First-principles data

B2 VRu (Pm-3m) | PBEsol+DMFT | electronic heat capacity coefficient: 9.950 mJ/(mol K²)
Ta2TiN3 (Cm) | PBEsol+DMFT | electronic heat capacity coefficient: 11.214 mJ/(mol K²)
rutile molybdenum dioxide(101) slab (MoO2) (P42/mnm), film thickness 7.8 Å | PBEsol+DMFT | electronic heat capacity coefficient: 9.306 mJ/(mol K²)
RhNiCu2 (C2/m) | PBEsol+DMFT | electronic heat capacity coefficient: 20.168 mJ/(mol K²)
Ti2PtAl3 (Cmmm) | PBEsol+DMFT | electronic heat capacity coefficient: 12.984 mJ/(mol K²)
Sc2Ru3Pt (R-3m) | PBEsol+DMFT | electronic heat capacity coefficient: 10.596 mJ/(mol K²)
FeCoAs (P-62m) | PBEsol+DMFT | electronic heat capacity coefficient: 40.74 mJ/(mol K²)
Hf3V2CN4 (P3m1) | PBEsol+DMFT | electronic heat capacity coefficient: 22.90 mJ/(mol K²)